Cu2GeTe3 (P1)
functional: r2SCAN+rVV10
atomic volume: 26.4 Å³/atom

SnZnGe2O6(001) slab (C2/c), d_slab = 10.6 Å
functional: MACE-MPA-0 (machine-learned potential)
specific surface energy: 0.48 J/m²

Mg3Te2S (Cc)
functional: r²SCAN
lowest optical-branch frequency at the BZ center (negative for an imaginary mode): 47.40 cm⁻¹
one-third of the trace of the high-frequency dielectric tensor: 4.699
static refractive index n(0) averaged over directions: 2.168

hexagonal Ga2S3 (P61), at 300 K
functional: r²SCAN
lattice thermal conductivity (κ_l) along [100]: 6.3 W/m·K
κ_L,b: 6.3 W/m·K
κ_ph ∥ c: 6.5 W/m·K

Rb4Y3PuSe8 (R-3m)
functional: r2SCAN+rVV10
Pu atomic magnetic moment μ(Pu): 4.82 μB

Ti6Co2Rh (Immm)
functional: r²SCAN
magnetic moment: 0.04 Bohr magnetons per atom

NaZn2GaTe4 (I-4)
functional: MPB, on r2SCAN with the gap of HSE06
short-wavelength limit of anomalous group-velocity dispersion in a waveguide: 1063 nm

CaGeN2(001)/CoAsS(010) interface
functional: r2SCAN+rVV10 with HSE06 band edges
ΔE_v (CaGeN2 relative to CoAsS): -0.633 eV
ΔE_c (CaGeN2 relative to CoAsS): 1.59 eV

Tm(SO4)(OH) (P2_1/c), evaluated at temperature T = 300 K
functional: r²SCAN
phonon frequency below which 50% of the heat is carried: 47 cm⁻¹
phonon frequency below which 90% of the heat is carried: 161 cm⁻¹

Mg2InVO6 (R3)
functional: r²SCAN
second-order elastic constant C15: -7.2 GPa

KPt2Se3 (R-3m)
functional: r2SCAN and r2SCAN+rVV10
max. polar LO freq.: 232 cm⁻¹

CaS2O3·6H2O (P-1), electrons in the conduction band
functional: HSE06 + spin-orbit coupling
Seebeck coefficient α for a doping density of 1e+18/cm³ at 900 K: -639 μV K⁻¹
Seebeck coefficient α for a doping density of 1e+19/cm³ at 900 K: -442 μV K⁻¹
Seebeck coefficient α for a doping density of 1e+20/cm³ at 900 K: -250 μV K⁻¹
Seebeck coefficient α for a doping density of 1e+21/cm³ at 900 K: -91 μV K⁻¹

lautite (CuAsS) (Pnma), dilute Se dopant
functional: r²SCAN
remark: it replaces S; with a chemical potential of -0.7 eV for the replaced atom
ΔH_sol (elemental solute reference): -0.47 eV

Cu2ZnGaTe4 (Ama2)
functional: HSE06
calculated bandgap energy: 0.00 eV

Tl2PbP2O7 (R32)
functional: r2SCAN shifted to the HSE06 gap
absorption threshold for vertical transitions at α = 1 μm⁻¹: 4.62 eV
calculated offset of the absorption onset above the band gap: 1.03 eV
absorption threshold for vertical transitions at α = 10 μm⁻¹: 4.68 eV
α at 589 nm (direct transitions only): 0.00 per μm
maximum theoretical PV efficiency for a 0.5-micrometer-thick absorber (direct absorption only): 0.0 %

C3H8CaNO7P (P2_1)
functional: r2SCAN+rVV10
convex hull distance ΔE_hull: 98 meV atom⁻¹
cohesive energy: 4.73 eV/atom
calculated density: 2.12 g/cm^3

Bi5Sb7(010) slab (Cm), d_slab = 6.6 Å
functional: PBEsol
E_vac − E_VBM: 4.46 eV

CoNiIr4Si4 (P-3m1), SL with (m, n) = (2, 2)
functional: r²SCAN
atomic volume: 13.3 Å³/atom

Cu2Ti3Nb2O12 (P2_1/c)
functional: HSE06
low-frequency dielectric constant: 20.3

Sn(110) with a Nb6C5(021) overlayer
functional: r2SCAN+rVV10
W_sep: 2.07 J/m²
shortest distance across the interface: 2.29 Å
contact potential difference (CPD): -1.11 eV

CsTl2RhF6 (P2_1/c)
functional: r²SCAN
nearest-neighbour bond length d(Rh–F): 1.99 Å
nearest-neighbour bond length d(Tl–F): 2.65 Å
nearest-neighbour bond length d(Cs–F): 2.89 Å

AgRhS2 (R-3m)
functional: r²SCAN
nearest-neighbour bond length d(Ag–S): 2.37 Å
nearest-neighbour bond length d(Rh–S): 2.37 Å

La2IrPt3Sb4 (P-4m2)
functional: r²SCAN
L*: 75
CIELAB a*: -2
CIELAB b*: 3
CIELAB chroma: 3

AgAlTe2 (I-42d)
functional: r2SCAN+rVV10
second-order elastic constant C11: 65.9 GPa
second-order elastic constant C12: 41.6 GPa
second-order elastic constant C13: 43.4 GPa
second-order elastic constant C33: 61.1 GPa
second-order elastic constant C44: 23.2 GPa
second-order elastic constant C66: 23.5 GPa

PtScTaO6 (P4_2nm)
functional: r²SCAN
density of states effective mass for electrons: 0.68 m0
CB effective density of states at 300 K: 1.4e+19 cm⁻³
energy distance from the lowest conduction band to the next: 0.58 eV
effective mass (holes): 2.9 m0
hole DOS effective mass: 6.3 m0
N_V (300 K): 4e+20 cm⁻³

HfZr2Ni4Bi2Sb2 (I-42m)
functional: r2SCAN shifted to the HSE06 gap
long-wavelength refractive index: 4.24
electronic part of the relative permittivity (ε_el): 18.0
n at 589 nm: 5.27
Δn(λ → ∞): 0.076
birefringence at 589 nm: 0.202
absorption threshold for vertical transitions at α = 1 μm⁻¹: 1.35 eV

La3Pd4Zn4(121) slab (Immm)
functional: r²SCAN
electron work function: 3.50 eV

MgMn4S8 (R-3m)
functional: r²SCAN
magnetic moment: 0.31 Bohr magnetons per atom

YNi2InO7(110) slab (P4_122), nonmagnetic calculation
functional: r2SCAN+U
electron work function: 5.60 eV

C6H6N4O2 (P-1), (100) biaxial strain, ε_∥ = +2%, ε_⊥ = 0
functional: rVV10
E_strained − E_unstrained: 1.173 meV atom⁻¹
mean in-plane stress σ_∥ (positive = tensile): 1.017 GPa

SrCoSb2S5 (P2_1)
functional: r²SCAN
calculated bandgap energy: 1.15 eV

MnV2Se4S2 (R3m)
functional: r2SCAN+rVV10
magnetic moment: 0.33 Bohr magnetons per atom